Calculated properties

compound  symmetry  functional  total spin moment per formula unit [μB]
monoclinic Ag$_{2}$FeO$_{2}$F  C2/m  PBE+U  0.00
cubic TiW$_{2}$Al  Fm-3m  GGA-PBE  0.00